Compound	Symmetry	Functional	Remark	Result
Ba2ZrTiO6	Fm-3m	DFT (PBE)	-	conventional cell volume (40 atoms) 561.5 Å³
W5Ag3	Cmm2	EAM (force field)	-	conventional cell volume 267.3 Å³; number of formula units Z 2; volume per atom 16.71 Å³
Ta5Nb	P-3m1	r2SCAN meta-GGA	-	volume of the unit cell (6 atoms) 108.5 Å³
intermetallic Ti3OsIr	C2/m	DFT (PBEsol)	-	unit-cell volume 291.8 Å³; number of atoms in the cell 20
WMoS2Te2	P-6m2	r2SCAN+rVV10	-	cell volume V 129.2 Å³; number of formula units Z 1
rock-salt cobalt(II) oxide	-	DFT (PBE)	not the ground state	volume of the conventional unit cell (Z = 4) 76.39 Å³
BiGa3O6 (bismuth gallium oxide)	Pnma	r2SCAN+rVV10	-	cell volume V (Z = 8) 878.4 Å³
BaPtGa	P213	DFT (PBEsol)	-	unit cell volume 315.8 Å³; number of formula units Z 4; volume per atom 26.32 Å³
AlIr5V6O24 (aluminum iridium vanadium oxide)	Imm2	HSE06 hybrid DFT	-	volume of the conventional unit cell 1737 Å³; number of formula units Z 4
Mg12Mn2GeO16	I4/mmm	r2SCAN+U	-	unit cell volume 610.1 Å³; number of atoms in the cell 62
HfTi3MoC5	R3m	DFT (PBEsol)	-	volume of the conventional unit cell (hexagonal axes, Z = 3) 312.0 Å³
Na2ZrAs2 (sodium zirconium arsenide)	P-3m1	r2SCAN meta-GGA	-	unit cell volume (5 atoms) 114.7 Å³
BaCaSi4 (barium calcium silicide)	P-3m1	r2SCAN meta-GGA	-	unit cell volume (6 atoms) 140.1 Å³
Ag2PtZrO5 (silver platinum zirconium oxide)	P4/mcc	r2SCAN meta-GGA	-	cell volume V 244.8 Å³; number of formula units Z 2
Mg2CdHg2Te5 (magnesium cadmium mercury telluride)	R3m	DFT (PBEsol)	-	unit-cell volume (hexagonal axes, 30 atoms) 1020 Å³
TaWSn2S8 (tantalum tungsten tin sulfide)	P3m1	r2SCAN+D3(BJ)	-	volume of the conventional unit cell (Z = 1) 246.5 Å³